Simulation summary

1. Zn3MnO4 (Pmmm): WC net magnetic moment 0.00 μB/formula unit
2. NiAs-type CrSb (P63/mmc): PBEsol (remark: other calculations of this phase find no net moment) magnetic moment 2.78 μB per formula unit
3. HoScS3 (R32): PBEsol (remark: 4f moments left out) total spin moment per formula unit 0.00 μB
4. BaThS6 (Pm-3): HSE06 total magnetic moment per formula unit 0.00 μB
5. ZrNbC2 (P63/mmc): r2SCAN total magnetic moment 0.00 μB per formula unit
6. CrAg2 (I4/mmm): HSE06 magnetic moment per formula unit 0.00 μB
7. rhombohedral GeTe: r²SCAN+D4 magnetic moment 0.00 μB per formula unit
8. VMn2Ru3 (P4/mmm): r2SCAN magnetic moment per formula unit 0.00 μB
9. Cu2MoO3 (Immm): r2SCAN total magnetic moment per formula unit 0.00 μB
10. Rh2MnSb (I4/mmm): r2SCAN net magnetic moment 4.47 μB/formula unit
11. Zr4NbMo12SbO48 (P3): r²SCAN+rVV10 total spin moment per formula unit 0.00 μB
12. MnZrN (P4/nmm): r2SCAN magnetic moment per formula unit 0.00 μB
13. Mo4S7 (Pm): r²SCAN+rVV10 net moment per formula unit 0.00 μB
14. Fe2SbO5 (I41/amd): PBEsol net magnetic moment 0.00 μB/formula unit
15. NaEuRhH6 (F-43m): r2SCAN net magnetic moment 7.00 μB/formula unit
16. KMnFeF6 (C2/c): r2SCAN magnetic moment 0.00 μB per formula unit
17. KCo2N2 (I4/mcm): LDA total spin moment 0.00 μB per formula unit
18. BeGa2GeN4 (C2221): r2SCAN magnetic moment 0.00 μB/formula unit
19. Ti2O2N (P-3m1): r²SCAN+rVV10 (remark: the magnetic order is undecided) net magnetic moment 0.6 μB per formula unit
20. Pb4O7 (R-3): HSE06 magnetic moment 0.00 μB per formula unit
21. KNbO3 (Pm-3m): r²SCANh total magnetic moment 0.00 μB per formula unit
22. RbCuFeF7 (I4mm): r2SCAN net moment per formula unit 0.00 μB
23. Eu2Zn4Si3Ge (Amm2): r2SCAN (remark: another spin order may be lower) total magnetic moment 13.93 μB/formula unit
24. Nb5Ir3 (P63/mcm): r2SCAN total magnetic moment per formula unit 0.00 μB